1. Ba4AgZn (P4/mmm, No. 123), Mg_Zn center, 1-in-4 replacement: vdW-DF2 (remark: doubtful: it includes the strain energy of another functional's geometry) substitutional energy 0.68 eV
2. Sc2AlSi2 (C2/m), Ge substituting for Si, 1 in 12: r2SCAN meta-GGA substitutional energy 0.06 eV
3. NaZnP (P63/mmc, No. 194), Li_Zn center, 1-in-8 replacement: DFT (PBEsol) substitutional energy 0.40 eV
4. In4Ga4SSe7 (Cm), Fe substituting for Ga (site 1 of 4), 1 in 8: MACE-MPA-0+D3(BJ) (machine-learned potential) substitutional energy 1.78 eV
5. Ni3V2O8 (Cmce, No. 64), N_O center (site 2 of 3), 1-in-16 replacement: r²SCAN+rVV10 substitutional energy 4.29 eV
6. BiBr (P-1, No. 2), Ge_Bi center (site 3 of 4), 1-in-16 replacement: MACE-MPA-0+D3(BJ) (machine-learned potential) substitutional energy 0.73 eV
7. AlB3As4 (R3m, No. 160), Te_As center (site 4 of 4), 1-in-16 replacement: SevenNet-0 (machine-learned potential) substitutional energy 0.68 eV
8. Ti2Pt2NiCuAl2 (P-4m2, No. 115), Mn_Cu center, 1-in-4 replacement: PET-OMat-S (machine-learned potential) substitutional energy -0.06 eV